Task: estimate the r2SCAN+rVV10 result for PdNa2Te2 in Cmc2_1, no. 36.
Answer: hole mass (along c) 0.52 m_e, hole mass (along b) 0.95 m_e and hole mass (along a) 2.0 m_e

Task: estimate the r2SCAN meta-GGA result for Ga3CuTi2 in Cm, no. 8.
Answer: reflectance (450 nm) 44 %, reflectance (550 nm) 43 %, reflectance (633 nm) 46 % and reflectance (650 nm) 47 %

Q: What does r2SCAN+rVV10 give for C5H6N2O2S in P-1?
A: The energy above hull is 255 meV/atom, the cohesive energy is 4.68 eV/atom and the density is 1.70 g/cm³.

Task: estimate the r2SCAN meta-GGA result for orthorhombic CuSrO2.
Answer: gap slope with pressure 1.5 meV/GPa, calculated gap slope with log volume -0.14 eV, calculated least direct gap slope with log volume -0.24 eV, log moment slope with log volume -0.02 and hydrostatic bulk modulus 91.5 GPa

Task: estimate the DFT (PBEsol) result for K2PdO2 in Cmc21 (remark: doubtful).
Answer: electron effective mass 2.03 electron masses

Task: estimate the r2SCAN+SOC result for Fe21Nb2B6 in Fm-3m, no. 225.
Answer: orbital moments (spins along a, Nb) -0.023 μB

Q: What does r2SCAN meta-GGA give for InScCu2O4 in P-3m1, no. 164 (calculated at 300 K)?
A: The cubic forces at classical thermal displacements percent of harmonic is 20, the four phonon percent of heat carrying phonons scattering is 9 and the tunnelling percent of conductivity is 1.

Q: What does PET-OMAD-S (machine-learned potential) give for a sheet of Zr2TiSn2Se10 in C2/m (1 layer) (remark: doubtful: it includes the strain energy of another functional's geometry)?
A: The formation energy is -0.9 eV per atom.

Task: estimate the r2SCAN+rVV10 result for C9H20Br5N in I-4 (remark: without LO-TO splitting).
Answer: highest zone-center phonon 3139 cm⁻¹

Task: estimate the r2SCAN meta-GGA result for AmSr6O8 in Fm-3m, no. 225.
Answer: magnetisation 0.22 T

Q: What does r2SCAN+U+rVV10 give for SnCo2TlCl8 in R-3, no. 148?
A: The energy above hull is 130 meV/atom, the density is 3.93 g/cm³ and the formation energy with spin-orbit coupling is -0.987 eV/atom.

Q: What does r2SCAN meta-GGA give for a dilute Al solute in W5Si3 in I4/mcm (remark: it replaces Si; with a chemical potential of -0.47 eV for the replaced atom)?
A: The heat of solution from its element is -0.21 eV.